{"compound": "ZrRhIrIn", "space_group": "F-43m", "method": "r2SCAN", "unscreened plasma energy of free electrons [eV]": 4.10, "lowest plasmon [eV]": 13.98, "sunlight absorbed by an opaque piece [%]": 50, "daylight through a 10 nm film [%]": 34, "mean interband ε2 from 800 to 2500 nm": 24}
{"compound": "SnV6As", "space_group": "#200", "method": "r2SCAN", "unscreened plasma energy of free electrons [eV]": 3.07, "lowest plasmon [eV]": 20.19, "plasmonic quality −ε1/ε2 at 633 nm": 0.11, "sunlight absorbed by an opaque piece [%]": 38, "daylight through a 10 nm film [%]": 16, "mean interband ε2 from 800 to 2500 nm": 47}
{"compound": "Ni13La4C4", "space_group": "#65", "method": "r2SCAN", "unscreened plasma energy of free electrons [eV]": 1.98, "least unscreened plasma energy over polarisations [eV]": 1.88, "lowest plasmon [eV]": 12.14, "sunlight absorbed by an opaque piece [%]": 47, "daylight through a 10 nm film [%]": 26, "width of hyperbolic range [eV]": 0.00}
{"compound": "Pt4Pd3Nb2", "space_group": "#12", "method": "r2SCAN", "unscreened plasma energy of free electrons [eV]": 3.46, "least unscreened plasma energy over polarisations [eV]": 2.89, "sunlight absorbed by an opaque piece [%]": 40, "daylight through a 10 nm film [%]": 14, "width of hyperbolic range [eV]": 0.00, "mean interband ε2 from 800 to 2500 nm": 41}
{"compound": "HfRh2Ge", "space_group": "#63", "method": "r2SCAN", "unscreened plasma energy of free electrons [eV]": 3.56, "least unscreened plasma energy over polarisations [eV]": 2.72, "lowest plasmon [eV]": 15.53, "sunlight absorbed by an opaque piece [%]": 51, "daylight through a 10 nm film [%]": 27, "width of hyperbolic range [eV]": 0.19}
{"compound": "Zn9Ag2La", "space_group": "#166", "method": "r2SCAN", "unscreened plasma energy of free electrons [eV]": 4.13, "least unscreened plasma energy over polarisations [eV]": 3.67, "lowest plasmon [eV]": 11.98, "plasmonic quality −ε1/ε2 at 633 nm": 0.20, "sunlight absorbed by an opaque piece [%]": 34, "daylight through a 10 nm film [%]": 12}
{"compound": "V8Ta3Hf", "space_group": "#156", "method": "r2SCAN", "unscreened plasma energy of free electrons [eV]": 2.51, "least unscreened plasma energy over polarisations [eV]": 2.39, "lowest plasmon [eV]": 9.75, "sunlight absorbed by an opaque piece [%]": 37, "daylight through a 10 nm film [%]": 11, "width of hyperbolic range [eV]": 0.00}
{"compound": "AuNi2Ca6", "space_group": "#71", "method": "r2SCAN", "unscreened plasma energy of free electrons [eV]": 2.43, "lowest plasmon [eV]": 10.01, "plasmonic quality −ε1/ε2 at 633 nm": 0.69, "sunlight absorbed by an opaque piece [%]": 37, "daylight through a 10 nm film [%]": 40, "width of hyperbolic range [eV]": 0.00}
{"compound": "Ta3BaSe6", "space_group": "#193", "method": "r2SCAN+rVV10", "unscreened plasma energy of free electrons [eV]": 1.95, "least unscreened plasma energy over polarisations [eV]": 1.14, "lowest plasmon [eV]": 0.73, "width of clear window above plasmon [eV]": 0.92, "sunlight absorbed by an opaque piece [%]": 72, "daylight through a 10 nm film [%]": 46}
{"compound": "Al3ScTh2", "space_group": "#194", "method": "r2SCAN", "unscreened plasma energy of free electrons [eV]": 2.64, "lowest plasmon [eV]": 13.89, "plasmonic quality −ε1/ε2 at 633 nm": 0.29, "sunlight absorbed by an opaque piece [%]": 32, "daylight through a 10 nm film [%]": 15, "width of hyperbolic range [eV]": 0.00}
{"compound": "AlGa3Zn4Ba2", "space_group": "#115", "method": "r2SCAN", "unscreened plasma energy of free electrons [eV]": 5.19, "least unscreened plasma energy over polarisations [eV]": 4.49, "lowest plasmon [eV]": 11.29, "sunlight absorbed by an opaque piece [%]": 40, "daylight through a 10 nm film [%]": 24, "width of hyperbolic range [eV]": 0.00}
{"compound": "AuAg2MgBa", "space_group": "#44", "method": "r2SCAN", "unscreened plasma energy of free electrons [eV]": 4.60, "least unscreened plasma energy over polarisations [eV]": 4.41, "lowest plasmon [eV]": 7.73, "plasmonic quality −ε1/ε2 at 633 nm": 1.0, "sunlight absorbed by an opaque piece [%]": 29, "daylight through a 10 nm film [%]": 40}